- K2TlAgF6 in Fm-3m, No. 225: r2SCAN meta-GGA net moment per formula unit 0.00 μB
- AgCo3CrSe5 in Cm, No. 8: r2SCAN meta-GGA net moment per formula unit 0.00 μB
- Th2SnO5 in P4/nmm, No. 129: HSE06 hybrid DFT net moment per formula unit 0.00 μB
- KNbB2O6 in P1, No. 1: r2SCAN+rVV10 net moment per formula unit 0.00 μB
- AuCrSe2 in R-3m, No. 166: r2SCAN+rVV10 net moment per formula unit 0.00 μB
- La2Sn5 in Cmmm, No. 65: r2SCAN+rVV10 net moment per formula unit 0.00 μB
- Gd(NO3)(OH)2 in P2_1, No. 4: LAK net moment per formula unit 7.00 μB
- Li3Ag5Cd8In8S24 in P2, No. 3: r2SCAN meta-GGA net moment per formula unit 0.00 μB
- Nb5MoB12 in P6/mmm, No. 191: r2SCAN meta-GGA net moment per formula unit 0.00 μB
- PdCu2Bi in P1, No. 1: r2SCAN+rVV10 net moment per formula unit 0.00 μB
- GdNiO2 in C2/m, No. 12: r2SCAN+U net moment per formula unit 0.00 μB
- Pd5AuPb2 in P4/mmm: r2SCAN meta-GGA net moment per formula unit 0.00 μB
- PCl9 in P4/nmm, No. 129: r2SCAN+D4 net moment per formula unit 0.00 μB
- Lu2I2Cl in C2/m: optB86b-vdW net moment per formula unit 0.00 μB
- PrB2C2 in P4/mbm: r2SCAN meta-GGA (remark: 4f moments left out) net moment per formula unit 0.00 μB
- MgBe2As2 in P-3m1, No. 164: r2SCAN+rVV10 net moment per formula unit 0.00 μB
- Ba5Fe4CO13 in Pm, No. 6: r2SCAN meta-GGA net moment per formula unit 0.00 μB
- TlICl in I4/mmm, No. 139: r2SCAN+rVV10 net moment per formula unit 0.00 μB
- Cs2VF2Br4 in I4/mmm: HSE06 hybrid DFT (remark: another spin order may be lower) net moment per formula unit 1.00 μB
- Sr2CoGa2O7 in P-42_1m, No. 113: HSE06 hybrid DFT net moment per formula unit 0.00 μB
- YSc5N6 in C2/m, No. 12: r2SCAN meta-GGA net moment per formula unit 0.00 μB
- Ru2Cu4Si in I4/mmm: r2SCAN meta-GGA net moment per formula unit 0.00 μB
- NaBa3PdO6 in R-3c, No. 167: r2SCAN meta-GGA net moment per formula unit 1.00 μB
- B2 CoFe in Pm-3m, No. 221: HSE06 hybrid DFT net moment per formula unit 4.94 μB
- Tl5VO5 in P1, No. 1: r2SCAN+rVV10 net moment per formula unit 0.00 μB
- Mg2AuBS4 in I-42m, No. 121: HSE06 hybrid DFT net moment per formula unit 0.00 μB
- Sc2MnIr2Sn in P-3m1, No. 164: v2-sregTM (remark: another spin order may be lower) net moment per formula unit 3.99 μB
- La3CuGeS7 in P6_3, No. 173: r2SCAN meta-GGA net moment per formula unit 0.00 μB
- FeRu in Pm-3m: PW91 (remark: other calculations of this phase find no net moment) net moment per formula unit 2.85 μB
- AuGe2O3(BO3) in C2/c, No. 15: r2SCAN meta-GGA net moment per formula unit 0.00 μB
- SrZnCl4 in I4_1/a, No. 88: DFT (PBE) net moment per formula unit 0.00 μB
- GaAl(OH)2F4 in Imma, No. 74: HSE06 hybrid DFT net moment per formula unit 0.00 μB